CaTiIrO6 in P-31c, No. 163 by DFT-r2SCAN => electron DOS mass mde 5.9 mₑ, 300 K effective density of conduction-band states NC 3.6e+20 cm^-3, energy difference from the first conduction band to the next with the same spin 0.00 eV, valence-band hole effective mass 7.9 mₑ, m*_DOS,h 9.6 mₑ, Nv at 300 K 7.4e+20 cm^-3
Bi2MoSbO8 in Cmmm, No. 65 by r2SCAN+U => electron DOS mass mde 1.7 mₑ, 300 K effective density of conduction-band states NC 5.7e+19 cm^-3, energy difference from the first conduction band to the next with the same spin 0.18 eV, valence-band hole effective mass 0.69 mₑ, m*_DOS,h 1.5 mₑ, Nv at 300 K 4.6e+19 cm^-3
Ca5BC4Cl3 in Cmcm, No. 63 by DFT-r2SCAN => electron DOS mass mde 2.1 mₑ, 300 K effective density of conduction-band states NC 7.7e+19 cm^-3, energy separation between the two lowest conduction bands 0.34 eV, valence-band hole effective mass 2.4 mₑ, m*_DOS,h 6.3 mₑ, Nv at 300 K 4e+20 cm^-3
chalcopyrite BeGeAs2 by DFT-r2SCAN => electron DOS mass mde 0.55 mₑ, 300 K effective density of conduction-band states NC 1e+19 cm^-3, energy separation between the two lowest conduction bands 0.00 eV, valence-band hole effective mass 0.32 mₑ, m*_DOS,h 0.89 mₑ, Nv at 300 K 2.1e+19 cm^-3